amorphous germanium-selenium (44 at.% Ge and 56 at.% Se) by r²SCAN+rVV10 (remark: a learned potential made the glass) -> density 4.62 g/cm³
AgGaTe2 [I-42d] by DFT (r2SCAN) -> density 5.85 g/cm³, energy above competing phases -42 meV/atom, cohesive energy 2.90 eV/atom; vs expt.: density = 6.05 g/cm³ (chalcopyrite, X-ray), cohesive energy = 2.81 eV per atom (heat of atomization)
NbMn2Ni9 [P4/mmm, No. 123] by DFT (r2SCAN) (remark: the magnetic order is undecided) -> magnetic moment 0.9 μB per atom
Sc3In3Al2N8 [P2/m, No. 10], under uniaxial strain of -3% in the [010] direction by DFT-PBEsol -> lowest optical phonon at the zone centre (negative if imaginary) 77.29 cm⁻¹, mean electronic relative permittivity 8.422, long-wavelength refractive index (mean over directions) 2.902
Ce2SnBr8 [C2/m, No. 12] by r²SCAN+rVV10 -> magnetic moment 0.0 μB per atom
VGaSe2 [R-3m, No. 166] by DFT (r2SCAN) -> density 5.513 g/cm³, mean distance to the nearest neighbour 2.572 Å, lattice constant a 3.294 Å, lattice constant c 26.80 Å, mean distance from the Se site to its 4 nearest neighbours 2.572 Å
y-yttrium pyrosilicate, (1 0 3) surface plane, SiO2-terminated, with Y2O3 beneath, from the bulk band edges by hybrid DFT (HSE06) -> surface electron affinity 0.4 eV
Ag2CdO4 [I41/a], Li on Cd's site, in equilibrium with the phases into which the crystal would decompose by r²SCAN with HSE06 band edges -> formation energy with Fermi level in mid gap 1.94 eV